Computed values

Compound; Space group; Method; Result
zircon-type LuVO4; I41/amd; DFT (r2SCAN); "unit-cell volume (24 atoms) 308.2 Å³; volume per atom 12.84 Å³"
Al2CS; I-42d; PET-OMat-S (machine-learned potential); unit-cell volume (16 atoms) 247.7 Å³
tetragonal AgCuHgSiSe4; I-4; BEEF-vdW; unit-cell volume (16 atoms) 410.3 Å³
KTl2Br3; Immm; DFT (LDA); "unit-cell volume 398.8 Å³; number of atoms in the cell 12; volume per atom 33.23 Å³"
orthorhombic barium metatitanate; -; DFT (PBEsol); "unit-cell volume 126.9 Å³; number of formula units Z 2"
tetragonal MgLiAgTiSe4; I-4; SOGGA; unit-cell volume (Z = 2) 391.4 Å³
orthorhombic Cs3Pd4Sn2; Fmm2; r²SCAN+rVV10; "unit-cell volume 1397 Å³; number of atoms in the cell 36"
trigonal PdIn2SnBi; P3m1; PET-OMat-S (machine-learned potential); unit-cell volume (Z = 1) 135.3 Å³